C12H12F6N2O4Si (space group P21/c, No. 14) / r2SCAN+rVV10 / mean Bader charge (N): -1.36 e / mean Bader charge (H): 0.32 e / mean Bader charge (Si): 3.41 e / mean Bader charge (C): 0.46 e / mean Bader charge (O): -1.22 e / mean Bader charge (F): -0.86 e
Sm2Fe17N3 (space group R-3m, No. 166) / r²SCAN / mean Bader charge (Sm): 1.64 e / mean Bader charge (Fe): 0.07 e / mean Bader charge (N): -1.51 e
Sc3Hf4ZrN8 (space group R-3m, No. 166) / r²SCAN / mean Bader charge (Sc): 1.76 e / mean Bader charge (Hf): 2.13 e / mean Bader charge (Zr): 1.99 e / mean Bader charge (N): -1.98 e
Ti11Co4Pt9 (space group P2/m, No. 10) / r²SCAN / mean Bader charge (Ti): 1.46 e / mean Bader charge (Co): -0.92 e / mean Bader charge (Pt): -1.38 e
FeNi2Pd5 (space group Pbam) / r²SCAN / mean Bader charge (Fe): 0.80 e / mean Bader charge (Ni): 0.25 e / mean Bader charge (Pd): -0.26 e
BiP5O14 (space group Pnma, No. 62) / r²SCAN / mean Bader charge (Bi): 2.33 e / mean Bader charge (P): 3.88 e / mean Bader charge (O): -1.55 e
Ti2Ni2Ir2ZnAl (space group P-4m2) / r²SCAN / mean Bader charge (Ti): 1.50 e / mean Bader charge (Ni): -0.49 e / mean Bader charge (Ir): -2.09 e / mean Bader charge (Zn): 0.22 e / mean Bader charge (Al): 1.92 e
Pd2CuAg (space group P4/mmm, No. 123) / r²SCAN / mean Bader charge (Pd): -0.20 e / mean Bader charge (Cu): 0.27 e / mean Bader charge (Ag): 0.12 e
Ca4MnO5 (space group I4/m) / r2SCAN+U / mean Bader charge (Ca): 1.52 e / mean Bader charge (Mn): 1.44 e / mean Bader charge (O): -1.51 e
Sr2ZnO2IBr (space group I4mm, No. 107) / r2SCAN+rVV10 / mean Bader charge (Sr): 1.56 e / mean Bader charge (Zn): 1.21 e / mean Bader charge (O): -1.41 e / mean Bader charge (I): -0.74 e / mean Bader charge (Br): -0.77 e
CaGd2S2F4 (space group I4/mmm, No. 139) / r²SCAN / mean Bader charge (Ca): 1.69 e / mean Bader charge (Gd): 2.09 e / mean Bader charge (S): -1.26 e / mean Bader charge (F): -0.84 e
CaLa2N2 (space group Immm, No. 71) / r²SCAN / mean Bader charge (Ca): 1.34 e / mean Bader charge (La): 1.36 e / mean Bader charge (N): -1.87 e
La3SiN (space group P4/mbm) / r2SCAN+rVV10 / mean Bader charge (La): 1.29 e / mean Bader charge (Si): -2.03 e / mean Bader charge (N): -1.83 e
La2CoPd3As4 (space group P-4m2, No. 115) / r²SCAN / mean Bader charge (La): 1.62 e / mean Bader charge (Co): 0.14 e / mean Bader charge (Pd): -0.48 e / mean Bader charge (As): -0.48 e
C16H14N4O4 (space group P-1, No. 2) / r2SCAN+rVV10 / mean Bader charge (C): 0.34 e / mean Bader charge (H): 0.11 e / mean Bader charge (O): -0.83 e / mean Bader charge (N): -0.90 e
MgZr (space group P4/nmm, No. 129) / r²SCAN / mean Bader charge (Zr): -0.30 e
LiCuPtO4 (space group Imma) / r2SCAN+U / mean Bader charge (Li): 0.91 e / mean Bader charge (Cu): 1.23 e / mean Bader charge (Pt): 1.73 e / mean Bader charge (O): -0.97 e
Sr3AlO (space group Pm-3m) / r2SCAN+rVV10 / mean Bader charge (Sr): 1.29 e / mean Bader charge (Al): -2.30 e / mean Bader charge (O): -1.56 e
CsAuTiSe3 (space group C2/m) / r2SCAN+rVV10 / mean Bader charge (Cs): 0.83 e / mean Bader charge (Au): -0.18 e / mean Bader charge (Ti): 1.68 e / mean Bader charge (Se): -0.77 e
Ca4PuH10 (space group R-3m, No. 166) / r²SCAN / mean Bader charge (Ca): 1.50 e / mean Bader charge (Pu): 1.47 e / mean Bader charge (H): -0.75 e
Mg5Au6In (space group Immm, No. 71) / r²SCAN / mean Bader charge (Mg): 1.63 e / mean Bader charge (Au): -1.45 e / mean Bader charge (In): 0.56 e
In2CrF8 (space group C2/m) / r2SCAN+U / mean Bader charge (In): 2.23 e / mean Bader charge (Cr): 1.65 e / mean Bader charge (F): -0.76 e
Sc3Ru2Zn (space group P4/mmm, No. 123) / r²SCAN / mean Bader charge (Sc): 1.48 e / mean Bader charge (Ru): -1.69 e / mean Bader charge (Zn): -1.07 e
YIr12B6 (space group R-3m, No. 166) / r²SCAN / mean Bader charge (Y): 1.97 e / mean Bader charge (Ir): -0.26 e / mean Bader charge (B): 0.19 e